Computed values

GeWO5 (space group I4mm) by PBE → volume of the unit cell 231.7 Å³, number of formula units Z 2
GaSe (space group C2/m) by PET-OMat-S+D3(BJ) (machine-learned potential) → volume of the unit cell 196.9 Å³, number of atoms in the cell 8
Lu₂Rh₃Cd (space group P-3m1, trigonal) by r²SCAN → cell volume V 105.4 Å³, number of formula units Z 1
Mo₆CoIr (space group Pm-3, cubic) by PET-OMat-S (machine-learned potential) → conventional cell volume 120.1 Å³, number of atoms in the cell 8
MnCO₃ (space group Pnma, orthorhombic) by r2SCAN+U → volume of the unit cell 198.6 Å³, number of atoms in the cell 20
RbGaSe2 (space group I4/mcm) by r²SCAN → unit cell volume (16 atoms) 455.8 Å³
MgLa₂Al (space group P4/mmm, tetragonal) by r²SCAN → unit cell volume (4 atoms) 118.5 Å³
AuAl₃As₂Se₂ (space group P-4m2, tetragonal) by PBEsol → unit cell volume (Z = 1) 187.2 Å³
Rb4H2O2BrCl (space group Pm) by SevenNet-l3i5 (machine-learned potential) → conventional cell volume 269.5 Å³, number of atoms in the cell 10
K₂LiNbO₄ (space group I-4, tetragonal) by r²SCAN → cell volume 259.7 Å³, number of atoms in the cell 16
AuPd₄In (space group Cmmm, orthorhombic) by PBEsol → unit-cell volume (Z = 2) 188.1 Å³
Hg₂Zn₃Se₄Te (space group R3m, rhombohedral) by HSE06 → volume of the conventional unit cell (hexagonal axes, 30 atoms) 804.3 Å³
MgGa₂Se₄ (space group P-42m, tetragonal) by HSE06 → cell volume V 179.0 Å³, number of formula units Z 1
In5N3As2 (space group I4/mmm) by PET-OMAD-S (machine-learned potential) → unit cell volume (20 atoms) 350.5 Å³
Hf2CoAl8 (space group P4/mmm) by r²SCAN → conventional cell volume 177.2 Å³, number of formula units Z 1
Ca2Fe2N3 (space group C2/m) by r²SCAN → unit cell volume 184.9 Å³, number of atoms in the cell 14
HfPt₂Se₆ (space group C2/m, monoclinic) by LDA → unit cell volume (18 atoms) 395.6 Å³
LiNbOsPb (space group F-43m, cubic) by N12 → unit cell volume (16 atoms) 258.7 Å³
kesterite-type MgCu₂SnSe₄ by PBEsol → volume of the conventional unit cell 378.1 Å³, number of formula units Z 2
MnAu₆Ag₂ (space group C2/m, monoclinic) by PET-OMat-S (machine-learned potential) → conventional cell volume (18 atoms) 315.9 Å³, volume per atom 17.55 Å³
cubic SnO₂ (space group Pa-3, cubic) by r²SCAN → cell volume V 132.7 Å³, number of atoms in the cell 12
YBe₂AlB₁₂ (space group C2/c, monoclinic) by r²SCAN → cell volume (64 atoms) 534.4 Å³, volume per atom 8.350 Å³
Pd2B (space group Pbcn) by r²SCAN → unit cell volume (Z = 4) 152.4 Å³
Y6InBiO2 (space group Fm-3m) by TPSS → unit cell volume 872.8 Å³, number of formula units Z 4
CsGaH₂ (space group Cmcm, orthorhombic) by r²SCAN → unit cell volume 360.5 Å³, number of atoms in the cell 16
Sc₂MgGe₂ (space group P4/mbm, tetragonal) by r²SCAN → cell volume 192.9 Å³, number of atoms in the cell 10
ZnIn2SSe3 (space group P1) by r²SCAN → unit-cell volume (7 atoms) 186.6 Å³
Li2VMo3N6 (space group P63/mcm) by r²SCAN → cell volume 218.6 Å³, number of atoms in the cell 24
Sn₂Hf₃GeSi₂O₁₆ (space group Pmm2, orthorhombic) by PBEsol → unit cell volume (24 atoms) 259.4 Å³
BaCu₂As₂ (space group I4/mmm, tetragonal) by r²SCAN → unit-cell volume 208.2 Å³, number of formula units Z 2
Sc₂HfZn (space group P4/mmm, tetragonal) by r²SCAN → cell volume 83.64 Å³, number of atoms in the cell 4
Ca₂PI (space group R-3m, rhombohedral) by LDA → volume of the conventional unit cell (hexagonal axes) 327.5 Å³, number of formula units Z 3